First-principles data

| Compound | Space group | Functional | Net magnetic moment [μB/formula unit] |
|---|---|---|---|
| ThBaSbS | R3m | r2SCAN+rVV10 | 0.00 |